Computed values

rhombohedral CoAl₃O₆ in R3; r2SCAN+U; elastic modulus c11 488 GPa; elastic modulus c12 159 GPa; elastic modulus c13 142 GPa; elastic modulus c33 473 GPa; elastic modulus c44 164 GPa; elastic modulus c14 8.2 GPa
triclinic La₂AgPdO₆ in P1̄; r²SCAN; elastic modulus c45 -1.0 GPa; elastic modulus c46 -1.6 GPa; elastic modulus c56 -0.2 GPa
Rh2O3(II)-type Fe2O3 in Pbcn; r2SCAN+U; elastic modulus c44 83.3 GPa; elastic modulus c55 92.4 GPa; elastic modulus c66 109 GPa
monoclinic MgSi₁₆O₃₂ in P2/m; r²SCAN; elastic modulus c44 35.6 GPa; elastic modulus c55 41.6 GPa; elastic modulus c66 34.9 GPa; elastic modulus c15 -2.1 GPa; elastic modulus c25 2.0 GPa; elastic modulus c35 -3.7 GPa
hexagonal BaCaPd₄In₂ in P6̄m2; r²SCAN; elastic modulus c11 117 GPa; elastic modulus c12 58.7 GPa; elastic modulus c13 24.7 GPa; elastic modulus c33 63.4 GPa; elastic modulus c44 17.2 GPa
monoclinic Y₃HfZr₂N₆ in C2/m; r²SCAN; elastic modulus c44 168 GPa; elastic modulus c55 167 GPa; elastic modulus c66 156 GPa; elastic modulus c15 -14.4 GPa; elastic modulus c25 14.6 GPa; elastic modulus c35 0.5 GPa
Mg2In3Sn2 in P-1; r²SCAN; elastic modulus c44 7.0 GPa; elastic modulus c55 9.5 GPa; elastic modulus c66 9.3 GPa; elastic modulus c14 -0.8 GPa; elastic modulus c15 0.9 GPa; elastic modulus c16 -2.2 GPa
rhombohedral BaIn₂As₂ in R3̄m; r2SCAN+rVV10; elastic modulus c11 94.5 GPa; elastic modulus c12 22.9 GPa; elastic modulus c13 30.2 GPa; elastic modulus c33 91.6 GPa; elastic modulus c44 30.8 GPa; elastic modulus c14 14.7 GPa